DFT results

- monoclinic potassium cyanide (KCN) (Cc, #9): DFT-r2SCAN pressure coefficient of the band gap dE_g/dP -235 meV/GPa, calculated volume deformation potential of the band gap aV 3.70 eV, calculated change in the smallest direct energy gap per unit volumetric strain 3.66 eV, K 15.8 GPa; vs experiment: KCN (cubic, Fm-3m): bulk modulus = 14.3 GPa (single crystal, 298 K, derived from single-crystal elastic constants)
- rhombohedral La2GaTe (R-3m, #166): DFT-PBEsol single-crystal elastic constant C13 48.01 GPa, single-crystal elastic constant C33 82.47 GPa, single-crystal elastic constant C44 45.90 GPa, polarization-averaged intraband plasma energy 2.705 eV, in-plane Drude plasma frequency 3.071 eV, ωp ∥ c 1.757 eV
- crystalline Ti3MoN4–HfO2 interface, with 2 interfacial O atoms per nm²: DFT-r2SCAN (remark: a learned potential made the glass) vacuum WF of the gate electrode with the dielectric removed 4.757 eV, unrelaxed work of separation 3.170 J/m^2
- Zn2NF (I-42d): DFT-r2SCAN high-frequency dielectric constant ε∞ 4.58, ionic part of the relative permittivity 10.9, refr. index 2.14, birefringence 0.014, normal-incidence reflectance below the band gap 0.132, clamped-ion polarisability 6.85 Å³ per formula unit